Simulation summary

When n-type conduction in tetragonal HgZnSe₂ (No. 115) is calculated with HSE06 with spin–orbit coupling, the maximum PF/τ at 300 K is 1.1 ×10¹⁰ W/(m K² s), the maximum PF/τ at 600 K is 2.9 ×10¹⁰ W/(m K² s) and the maximum PF/τ at 900 K is 5.3 ×10¹⁰ W/(m K² s). When rhombohedral Th₂H₂SeS₂ (No. 166) is calculated with HSE06, the calculated energy band gap is 3.51 eV. We ran r²SCAN on rhombohedral YPdAl₄Ge₂ (No. 166) and found that its ρ is 4.81 g cm⁻³, its formation energy with respect to competing phases is -53 meV per atom, its cohesive energy is 4.41 eV/atom and its total DOS at the Fermi energy is 0.19 per eV per atom. When trigonal Ce₂GeAt₂ (No. 164) is calculated with r²SCAN+rVV10, the electron effective mass in the ab plane is 0.36 m0 and the electron effective mass along the c axis is 1.6 m0. We ran strained cells' stresses (r²SCAN+U) on monoclinic CuTaO₃ (No. 12) (temperature: 300, bands: hse06, carriers: electrons, doping: 19) and found that its longitudinal elastic constant supplied to AMSET is 104 GPa. We ran LDA on Rb2MnPbS4 (I-42m) (remark: not the ground state) and found that its calculated energy band gap is 0.53 eV. We ran r²SCAN on hexagonal Y₂PtSi₃ (No. 191) and found that its yttrium 4d density of states at the Fermi energy per eV per yttrium atom is 0.63, its platinum 5d density of states at the Fermi energy per eV per platinum atom is 0.20 and its silicon 3p density of states at the Fermi energy per eV per silicon atom is 0.14. When monoclinic Li₈Bi₂PdO₁₀ (No. 12) is calculated with r²SCAN, the main component Vzz of the EFG tensor at Bi is 26.2 ×10²¹ V/m², the Bi quadrupolar asymmetry parameter ηQ is 0.09, the magnitude of e²qQ/h at the Bi site is 267 MHz and the position of the highest-frequency peak in the bismuth NQR spectrum is 44.5 MHz. When NbPd4Pt4 (I4/mmm) is calculated with r²SCAN, the main component Vzz of the EFG tensor at Nb is -3.20 ×10²¹ V/m², the Nb quadrupolar asymmetry parameter ηQ is 0.00, the magnitude of e²qQ/h at the Nb site is 24.7 MHz, the position of the highest-frequency peak in the niobium NQR spectrum is 4.12 MHz, the main component Vzz of the EFG tensor at Pd is 4.30 ×10²¹ V/m² and the Pd quadrupolar asymmetry parameter ηQ is 0.38. We ran r²SCAN on beta-lithium phosphate (No. 31) (remark: signs depend on the cell's orientation) and found that its NLO coefficient d33 is -0.25 pm/V, its NLO coefficient d32 is -0.15 pm/V and its NLO coefficient d31 is -0.06 pm/V. We ran r²SCAN with spin–orbit coupling on Ti6MnGe2 (P-62m) and found that its spin magnetization μ₀M is 0.23 T. We ran mBEEF on Hf4IrAg (P4/mmm) and found that its volume is 19.1 A^3/atom. We ran r²SCAN on tetragonal NaCaYCdF₈ (No. 119) and found that its formation energy from the elements is -3.68 eV/atom. When orthorhombic YNbNi₂Sn₂ (No. 31) is calculated with r²SCAN, the electron density-of-states effective mass is 1.6 m0, the NC (300 K) is 5.2e+19 cm^-3, the splitting between the lowest and second-lowest conduction bands is 0.00 eV, the hole effective mass is 1.2 m0, the density of states effective mass of holes is 2.1 m0 and the NV (300 K) is 7.7e+19 cm^-3. We ran PET-OMAD-S (machine-learned potential) on hexagonal TaMo₃C₂N₂ (No. 187) (remark: without LO-TO splitting) and found that its highest Γ-point phonon frequency is 702 cm⁻¹. When tetragonal YCuSb₂ (No. 129) is calculated with r²SCAN, the mean force-constant self-term for Y is 84 N/m, the mean force-constant self-term for Cu is 52 N/m and the mean force-constant self-term for Sb is 109 N/m. We ran HSE06 on monoclinic BeAs₂ (No. 15) and found that its calculated minimum direct energy gap is 1.01 eV and its calculated SOC-corrected band gap is 0.93 eV. We ran HSE06 on an O self-interstitial (Oᵢ) in rhombohedral lanthanum oxyfluoride (No. 166) (remark: further charges may be stable) and found that its E(0/2-) - E_VBM is 2.38 eV and its E_CBM - E(0/2-) is 3.47 eV. We ran r²SCAN on NbCoNiRh (Pmmm) and found that its Im ε_inter at ħω = 0.5 eV is 23, its Im ε_inter at ħω = 0.75 eV is 23, its Im ε_inter at ħω = 1 eV is 26, its Im ε_inter at ħω = 1.25 eV is 38, its Im ε_inter at ħω = 1.5 eV is 48 and its Im ε_inter at ħω = 2 eV is 47. We ran r²SCAN+U on tetragonal KGdCu₂F₈ (No. 97) and found that its ΔE_hull is 21 meV per atom and its ρ is 4.74 g cm⁻³. We ran r²SCAN on orthorhombic Cs₂C₃HO₃N₃·2H₂O (No. 44) and found that its valence-band separation Ev1 − Ev2 is 0.00 eV. We ran HSE06 on monoclinic Na₄SiGeO₆ (No. 8) (superlattice with 2/2 periodicity) (remark: doubtful) and found that its reciprocal of the direction-averaged inverse hole effective mass is 5.047 m0. We ran r²SCAN on FePt2Cu2 (C2/m) and found that its N(EF) including spin-orbit coupling is 0.43 per eV per atom and its cohesive energy with SOC is 4.72 eV/atom. When a Li atom occupying a Cd lattice site (Li(Cd)) in tetragonal Cd₂SnSiAs₄ (No. 82) (Wyckoff position 2c at (0, 0.5, 0.25)) is calculated with HSE06, the E(0/-) - E_VBM is 0.02 eV and the E_CBM - E(0/-) is 0.90 eV. We ran r²SCAN on orthorhombic Sr₂Pt₂Ge (No. 43) and found that its Pt 5d electron count per atom (filled states) is 9.3, its occupied Pt 5d band center relative to the Fermi level is -3.52 eV, its Ge 4s electron count per atom (filled states) is 1.6, its occupied Ge 4s band center relative to the Fermi level is -9.14 eV, its Ge 4p electron count per atom (filled states) is 3.4 and its occupied Ge 4p band center relative to the Fermi level is -3.32 eV. When tetragonal SrMgGa₃ (No. 119) is calculated with r²SCAN, the bulk elastic modulus is 52 GPa. We ran r²SCAN with HSE06 band edges on a vacancy on the S sublattice (V(S)) in olivine-type Mg₂GeS₄ (Wyckoff position 8d at (0.17, 0.52, 0.25)) (remark: further charges may be stable) and found that its E(2+/+) - E_VBM is 1.08 eV, its E_CBM - E(2+/+) is 2.42 eV, its E(+/0) - E_VBM is 1.21 eV and its E_CBM - E(+/0) is 2.29 eV. We ran HSE06 on monoclinic Ba₁₆GeO₁₇ (No. 11) and found that its calculated minimum direct energy gap is 1.63 eV and its calculated SOC-corrected band gap is 1.63 eV. We ran r²SCAN+rVV10 on cubic YZn (100) on a W (100) [Im-3m] substrate and found that its ideal work of separation (W_sep) is 4.32 J/m2, its smallest cross-interface atomic separation is 2.55 Å and its V_CPD is -0.145 eV. When triclinic K₂AgPbF₈ (No. 2) is calculated with r²SCAN, the Curie–Weiss temperature is -0.75 K. We ran LDA on cubic Cr₂AuSe₄ (No. 227) and found that its formation energy from the elements is -0.28 eV/atom. When monoclinic Cu₃V₂O₉(O₂) (No. 12) is calculated with r²SCAN (remark: has imaginary modes; may be too low, without LO-TO splitting), the highest lattice vibrational frequency is 1591 cm⁻¹.